Simulation summary

Ca9Sn3N2 (P-3m1), (10-10) slab, outermost layer half a plane of CaSn, subsurface 2 Ca by r2SCAN → tensile surface stress τ averaged over in-plane directions -0.2 N/m
LiYbPd2Sn4 (Amm2) by r2SCAN → imaginary part of the interband dielectric function at 0.5 eV 81, imaginary part of the interband dielectric function at 0.75 eV 44, imaginary part of the interband dielectric function at 1 eV 30, imaginary part of the interband dielectric function at 1.25 eV 21, imaginary part of the interband dielectric function at 1.5 eV 18, imaginary part of the interband dielectric function at 2 eV 18
palladium (Fm-3m), (111) slab, outermost layer Pd, subsurface Pd by r2SCAN → atom-projected moment m of the Pd atoms closest to the surface 0.39 μB
Ti4NbTe8 (Cm) by r²SCAN+rVV10 → E_form -0.79 eV/atom
amorphous Si79N11B10 at 2.330 g/cm³ by r²SCAN+rVV10 (remark: a learned potential made the glass) → harmonic heat capacity at 500 K 0.891 kJ/(kg K), harmonic heat capacity at 600 K 0.922 kJ/(kg K)
NaMoTl2F6 (Fm-3m), -1% biaxial strain in the (111) plane by r2SCAN → total magnetic moment per atom 0.30 μ_B/atom
Cu2TlAlS3Se (P1) by r2SCAN → minimum optical phonon frequency ω_min at the Γ point (imaginary modes negative) 61.76 cm⁻¹
zinc sulfide (F-43m), vacancy-assisted diffusion of substitutional Cl on S sites, zinc-blende, q = +3 by r2SCAN (remark: The guest and the vacancy have formal charges of one sign, so they may repel, and be kept together only by the definition) → E_mig for 3D diffusion 1.59 eV, highest transition-state energy among solute hops 0.72 eV
Sm2Mo2C3 (P2_1/c) by r2SCAN → mass per unit volume 8.14 g cm⁻³, energy relative to competing phases 19 meV atom⁻¹, electronic DOS g(EF) 0.33 per eV per atom
Na3PuO4 (Fmmm), under biaxial strain of +3.6% in the (001) plane, other dimensions fixed by PBEsol (remark: doubtful) → theoretical E_gap 0.00 eV
Ag3Zn2Ga6 (R-3m) by r2SCAN → bare conduction-electron plasma energy Ep 7.76 eV, smallest principal value of unscreened ħω_p 5.82 eV, lowest-energy plasmon 12.23 eV, negative of the ratio of the real to the imaginary part of the permittivity at 633 nm 1.2, solar absorptance αs (opaque) 15 %, T_lum (film thickness 10 nm) 13 %
PtC10N2H8Br2Cl2 (P-1) by r²SCAN + SOC → valence-band spin splitting Δv 0.00 meV, valence-band spin-splitting constant 0.00 eV Å, conduction-band spin splitting 0.00 meV, conduction-band spin-splitting coefficient α 0.00 eV Å
CmHPo (P-6m2) by r2SCAN → energy offset ΔE to the next same-spin valence band 0.00 eV
Ba2GaSbO (P2_1/m), at a temperature of 600 K by r²SCAN+rVV10 → upper cut-off frequency enclosing 50% of the integrated spectral thermal conductivity κ(ω) 37 cm⁻¹, upper cut-off frequency enclosing 90% of the integrated spectral thermal conductivity κ(ω) 91 cm⁻¹
cesium hexafluoroplatinate(IV) (P-3m1), at a temperature of 300 K by r2SCAN → phonon thermal conductivity in the a direction inside one 100 nm grain 0.87 W m⁻¹ K⁻¹, intragranular κ_lat along the b axis (grain size 100 nm) 0.87 W m⁻¹ K⁻¹, c-axis lattice thermal conductivity of a single 100 nm grain 0.62 W m⁻¹ K⁻¹
C10H12Br4Cl2CuN2O (P-1) by r²SCAN+rVV10 → number of 3p electrons per chlorine atom in filled states 5.0, normalized first moment of the occupied Cl 3p projected density of states about the VBM -3.73 eV
Pr5Ir4Sn10 (P4/mbm) by r2SCAN → E_form -0.73 eV/atom
La6FeGe2S14 (P3), at a temperature of 300 K by r2SCAN → phonon thermal conductivity in the a direction inside one 100 nm grain 0.57 W m⁻¹ K⁻¹, intragranular κ_lat along the b axis (grain size 100 nm) 0.57 W m⁻¹ K⁻¹, c-axis lattice thermal conductivity of a single 100 nm grain 0.75 W m⁻¹ K⁻¹
Rb2Ce2MgS6 (C2/m) by r²SCAN+rVV10 → dNN(Mg–S) 2.65 Å, dNN(Ce–S) 2.72 Å, dNN(Rb–S) 3.32 Å
Sc8AlInBi2N4 (Imm2), under biaxial strain of +1% in the (001) plane by PET-OMAD-S (machine-learned potential) → volume 17.0 Å³ per atom
FePtPdNi (Pmm2), under biaxial strain of -3.6% in the (100) plane by AM05 → total magnetic moment per atom 1.11 μ_B/atom
SrTiNiAs2 (I-4m2) by HSE06 → elastic constant C44 22.21 GPa, Poisson's ratio (Voigt–Reuss–Hill average) 0.317, polycrystalline longitudinal sound velocity 4.411 km s⁻¹, transverse wave speed cT in a polycrystalline solid 2.282 km s⁻¹, Debye temperature from elastic wave velocities 279.1 K
Co4ZnGe6 (I-42m) by r2SCAN → bare conduction-electron plasma energy Ep 2.91 eV, smallest principal value of unscreened ħω_p 1.87 eV, lowest-energy plasmon 18.75 eV, solar absorptance αs (opaque) 52 %, T_lum (film thickness 10 nm) 23 %, spectral extent of optical hyperbolicity 0.00 eV
mawbyite (PbFe2(AsO4)2(OH)2) by r²SCAN+U → r.m.s. amplitude of vibration of oxygen parallel to the a axis at 298 K 0.099 Å, root mean square displacement (RMSD) of O along the crystallographic b axis at 298 K 0.101 Å, O c-axis RMS displacement at 298 K 0.099 Å